Calculated properties

## ordered Sb0.5As0.5Bi3 in R3m, no. 160
r²SCAN results
atomic volume: 34.8 Å^3/atom

## HfPtGe in Pnma, no. 62
r²SCAN results
atomic volume: 16.8 Å^3/atom